With PBEsol, we obtain for Al₃MoRu₂ in P4/mmm a unit cell volume of 82.59 Å³ and a number of formula units Z of 1.
With HSE06, we obtain for IrAg3 in Cmmm a unit cell volume (Z = 2) of 131.4 Å³ and a volume per atom of 16.42 Å³.
With r²SCAN, we obtain for V₃Mo in C2/m a unit cell volume (8 atoms) of 110.5 Å³.
With LDA, we obtain for Ti₂CGe MAX phase in P6₃/mmc a unit cell volume of 101.5 Å³, a number of formula units Z of 2 and a volume per atom of 12.68 Å³.
Calculations on tetragonal CsAuI₃ perovskite with r2SCAN+rVV10 yield a unit cell volume of 809.4 Å³ and a number of atoms in the cell of 20.
With r²SCAN, we obtain for Al₇PAs₄Sb₂ in R3m a unit cell volume (hexagonal axes, Z = 3) of 1021 Å³ and a volume per atom of 24.31 Å³.
Calculations on Ti₃S₃SeTe₂ in Cm with rev-vdW-DF2 yield a unit cell volume of 407.9 Å³ and a number of formula units Z of 2.
Calculations on CuO in P3₂21 with r2SCAN+D3(BJ) yield a unit cell volume (Z = 3) of 55.04 Å³.
With r²SCAN, we obtain for LaGeSbO₆ in P312 a unit cell volume (9 atoms) of 119.4 Å³.
Calculations on Mg₂InVO₆ in R3 with SevenNet-l3i5 (machine-learned potential) yield a unit cell volume (hexagonal axes, Z = 3) of 332.5 Å³.
Calculations on CaBiZnO₂(AsO₄) in Pnma with r²SCAN yield a unit cell volume of 565.6 Å³ and a number of atoms in the cell of 40.
Calculations on PdNi in P6̄m2 with PBE yield a unit cell volume of 26.87 Å³ and a number of atoms in the cell of 2.
With r²SCAN, we obtain for Sc₄GaSnN₂ in P6̄m2 a unit cell volume (8 atoms) of 130.7 Å³ and a volume per atom of 16.34 Å³.
With PBEsol, we obtain for AgSn2 in Fm-3m a unit cell volume of 297.8 Å³ and a number of formula units Z of 4.
Calculations on TiRu₃Al₂ in P3̄m1 with PBEsol yield a unit cell volume of 80.99 Å³ and a number of formula units Z of 1.
Calculations on Heusler Fe₂VSn with PBE yield a unit cell volume (Z = 4) of 217.9 Å³.
With PBEsol, we obtain for TaMo₄ in C2/m a unit cell volume of 156.9 Å³ and a number of formula units Z of 2.
Calculations on MnHfBr₆ in R3̄ with PBEsol yield a unit cell volume (hexagonal axes, 24 atoms) of 661.4 Å³.
With r²SCAN, we obtain for SnGe₂N₄ in I4̄2d a unit cell volume (Z = 4) of 347.5 Å³ and a volume per atom of 12.41 Å³.
With r²SCAN, we obtain for Mg₂PdIn in P4/mmm a unit cell volume of 74.10 Å³ and a number of atoms in the cell of 4.
With r²SCAN, we obtain for Y2MoN3 in Immm a unit cell volume (Z = 2) of 162.8 Å³.
With PBEsol, we obtain for MnFe₃Ni in I4mm a unit cell volume of 108.4 Å³ and a number of formula units Z of 2.
With r2SCAN+rVV10, we obtain for Mg3HgCd2Sb12 in C2 a unit cell volume of 1119 Å³ and a number of formula units Z of 2.
Calculations on MoZn₃Ga₃ in R3̄m with r2SCAN+SOC yield a unit cell volume (hexagonal axes) of 334.8 Å³ and a number of atoms in the cell of 21.